Simulation summary

Y6Rh2Te3S (C2/m); r2SCAN+rVV10; electric field gradient Vzz at Rh: -2.48 ×10²¹ V/m²; EFG asymmetry parameter η at the Rh site: 0.54; electric field gradient Vzz at S: 0.63 ×10²¹ V/m²; EFG asymmetry parameter η at the S site: 0.03; magnitude of CQ(S): 1.05 MHz; highest ν_NQR(S): 0.525 MHz
Cr2Se2ICl (Pmm2); r2SCAN+rVV10; μ0M: 0.48 T
Ag3P11 (Cm); DFT-r2SCAN; m*_DOS (electrons): 1.7 m_0; conduction band effective density of states Nc at 300 K: 5.5e+19 cm^-3; energy separation between the two lowest conduction bands: 0.32 eV; hole effective mass: 0.39 m_0; density of states effective mass of holes: 0.41 m_0; valence band effective density of states Nv at 300 K: 6.7e+18 cm^-3
RbPuGe2Cl8 (P-1); r2SCAN+rVV10; μ_Pu: 4.69 μ_B
SbAs3O9 (Cc); DFT-r2SCAN; calculated smallest direct band-gap energy Eg,dir: 2.95 eV
K2RuBr2F4 (C2/m); DFT-r2SCAN; first-neighbor distance r(Ru–F): 1.93 Å; first-neighbor distance r(Ru–Br): 2.49 Å; first-neighbor distance r(K–F): 2.70 Å
Sn(SCN)F (Pnma); r2SCAN+rVV10; formation energy: -0.7 eV per atom
BaS4O13 (C2/c); G0W0@r2SCAN; minimum over k of Ec(k) − Ev(k) in r2SCAN-based G0W0: 9.09 eV; r2SCAN-based G0W0 direct–fundamental gap difference: 0.00 eV